According to DFT (r2SCAN), orthorhombic Ir₅Ga (Cmmm) has a ratio of absorption cross-section to particle volume for a small sphere suspended in water at wavelengths of 400 to 700 nm of 9.0 μm²/μm³ and a ratio of absorption cross-section to particle volume for a small sphere suspended in water at wavelengths of 700 to 1350 nm of 2.5 μm²/μm³.
According to DFT (r2SCAN), monoclinic Mg₆Ga₂Al (C2/m) (remark: metallic, and in good metals electrons carry most of the heat) has a bulk-to-shear modulus ratio of 2.05, a longitudinal acoustic velocity of 5.28 km s⁻¹, a transverse elastic wave velocity v_t of 2.87 km s⁻¹, an average sound speed v_avg of 3.20 km s⁻¹, a T_Debye of 352 K and a glass limit of κ_lat of 0.84 W m⁻¹ K⁻¹.
At the r2SCAN+rVV10 level, ML MoS₂ contacted by Cd(101̄0) shows a ΔE_vac on adding the sheet of 0.437 eV.
At the DFT (r2SCAN) level, RaAmF5 (C2/c) (remark: One compound that might be among its lowest competing phases, Ra4Am3F17 (structure by analogy, space group P1, with 48 atoms in its primitive cell), went uncalculated, so the energy above the hull may be too low) shows a distance to the convex hull of 0.0 meV per atom.